| compound | space group | functional | result | experiment |
|---|---|---|---|---|
| SrPtO3 | Cmcm | PET-OMAD-S (machine-learned potential) | softest optical mode frequency at q = 0 (negative if unstable) 102.9 cm⁻¹; coefficient of linear expansion at 300 K averaged over the three principal axes 7.490 10⁻⁶/K; average Grüneisen parameter at 300 K 1.301; Cp (300 K) 98.80 J/(mol K); standard entropy at 298.15 K 102.60 J/(mol K) | - |
| Ca2Pt3O8 | C2/m | DFT (r2SCAN) | vib. entropy (50 K) 17 J/(mol K); vib. entropy (100 K) 57 J/(mol K); vib. entropy (200 K) 152 J/(mol K); vib. entropy (298 K) 238 J/(mol K); vib. entropy (600 K) 430 J/(mol K); vib. entropy (1000 K) 588 J/(mol K) | - |
| Ta2Rh2In | I4/mmm | PBEsol+DMFT | γ 9.920 mJ/(mol K²) | - |
| InBi | F-43m | PET-OMAD-S (machine-learned potential) | coefficient of linear expansion at 300 K averaged over the three principal axes 6.776 10⁻⁶/K; average Grüneisen parameter at 300 K 0.667; Cp (300 K) 49.10 J/(mol K); standard entropy at 298.15 K 103.10 J/(mol K) | InBi (B10 tetragonal, P4/nmm): linear thermal expansion coefficient = -85 10⁻⁶/K (along c, 298 K), Grüneisen parameter = 0.6 (298 K, approximate value) |
| Dy2CuGe6 | Amm2 | DFT (r2SCAN) | energy above the hull (EAH) 59 meV per atom; total density of states (TDOS) at E_F 0.21 per eV per atom; unrenormalized Sommerfeld coefficient γ_0 4.32 mJ/(mol K²); ρ_calc 7.89 g cm⁻³ | - |
| Ag5In | P-62m | DFT (r2SCAN) | energy above the hull (EAH) 0.0 meV per atom; cohesion energy 2.83 eV atom⁻¹; total density of states (TDOS) at E_F 0.24 per eV per atom; unrenormalized Sommerfeld coefficient γ_0 3.42 mJ/(mol K²); ρ_calc 10.09 g cm⁻³ | - |
| Nd3InC | Pm-3m | PBEsol, harmonic | PBEsol first phonon gap edge ratio (upper/lower, 1 if gapless) 1; PBEsol zero-point energy 26.9 meV per atom; vibrational entropy at 298 K (PBEsol) 206.0 J/(mol K) | - |
| Ti3Ni2Ir2 | C2/m | DFT (r2SCAN) | energy above the hull (EAH) 106 meV per atom; cohesion energy 6.02 eV atom⁻¹; total density of states (TDOS) at E_F 0.68 per eV per atom; unrenormalized Sommerfeld coefficient γ_0 11.20 mJ/(mol K²); ρ_calc 11.13 g cm⁻³; heat of formation with spin-orbit effects included -0.641 eV atom⁻¹ | - |
| V5W4Cr | P4/mmm | DFT (r2SCAN) | energy above the hull (EAH) 25 meV per atom; cohesion energy 5.91 eV atom⁻¹; total density of states (TDOS) at E_F 0.82 per eV per atom; unrenormalized Sommerfeld coefficient γ_0 19.4 mJ/(mol K²); ρ_calc 12.27 g cm⁻³; heat of formation with spin-orbit effects included -0.034 eV atom⁻¹ | - |
| Hf2MnNi3 | P6_3/mmc | DFT (r2SCAN) | energy above the hull (EAH) 35 meV per atom; cohesion energy 5.38 eV atom⁻¹; total density of states (TDOS) at E_F 0.74 per eV per atom; unrenormalized Sommerfeld coefficient γ_0 10.50 mJ/(mol K²); ρ_calc 11.56 g cm⁻³; heat of formation with spin-orbit effects included -0.399 eV atom⁻¹ | - |
| LaY2Cu6 | P6/mmm | DFT (r2SCAN) | energy above the hull (EAH) 16 meV per atom; cohesion energy 4.16 eV atom⁻¹; total density of states (TDOS) at E_F 0.68 per eV per atom; unrenormalized Sommerfeld coefficient γ_0 14.40 mJ/(mol K²); ρ_calc 6.79 g cm⁻³ | - |
| V4Cr2C3As3 | C2/c | DFT (r2SCAN) | energy above the hull (EAH) 117 meV per atom; cohesion energy 5.19 eV atom⁻¹; total density of states (TDOS) at E_F 0.52 per eV per atom; unrenormalized Sommerfeld coefficient γ_0 14.6 mJ/(mol K²); ρ_calc 6.70 g cm⁻³ | - |
| Ba2PtAg3Sn4 | P-4m2 | DFT (r2SCAN) | energy above the hull (EAH) 55 meV per atom; cohesion energy 3.64 eV atom⁻¹; total density of states (TDOS) at E_F 0.49 per eV per atom; unrenormalized Sommerfeld coefficient γ_0 11.4 mJ/(mol K²); ρ_calc 8.02 g cm⁻³; heat of formation with spin-orbit effects included -0.491 eV atom⁻¹ | - |
| Zr6Co2N | P2_1/c | r2SCAN, harmonic | vibrational contribution to the entropy at 298 K using the r²SCAN functional 281.7 J/(mol K); frequency of the top phonon branch at Γ at the r2SCAN level, ignoring LO-TO splitting 499 cm⁻¹; max. imag. phonon freq. (r2SCAN, listed as negative, 0 if none) 0 cm⁻¹; min. optical phonon freq. at Γ (DFT-r2SCAN, neg. if imag.) 82 cm⁻¹; phonon DOS centroid (r2SCAN) 190 cm⁻¹; zero-point energy E_ZP from r2SCAN phonons 35.4 meV per atom | - |
| Rh2SnS3 | P-3m1 | DFT (r2SCAN) | energy above the hull (EAH) 101 meV per atom; cohesion energy 4.36 eV atom⁻¹; total density of states (TDOS) at E_F 0.16 per eV per atom; unrenormalized Sommerfeld coefficient γ_0 2.22 mJ/(mol K²); ρ_calc 6.50 g cm⁻³; heat of formation with spin-orbit effects included -0.528 eV atom⁻¹ | - |
| Sr3RuO6 | R-3 | DFT (r2SCAN) | C_V at 50 K 38 J/(mol K); C_V at 100 K 96 J/(mol K); C_V at 200 K 172 J/(mol K); C_V at 298 K 206 J/(mol K); C_V at 600 K 237 J/(mol K); C_V at 1000 K 245 J/(mol K) | - |